Calculated properties

| Compound | Symmetry | Theory | Result |
|---|---|---|---|
| tetragonal MoNi2V5 | No. 115 | DFT (PBEsol) | volume of the conventional unit cell (Z = 1) 100.6 Å³; volume per atom 12.58 Å³ |
| orthorhombic GaInPSb | No. 25 | DFT (PBEsol) | unit-cell volume 107.4 Å³; number of formula units Z 1 |
| Y2TiAlC | P4/mmm | DFT (r2SCAN) | conventional cell volume (5 atoms) 100.9 Å³; volume per atom 20.18 Å³ |
| orthorhombic Cl2Cs2PdRb2Te2 | No. 65 | r²SCAN+rVV10 | unit cell volume 616.7 Å³; number of formula units Z 2 |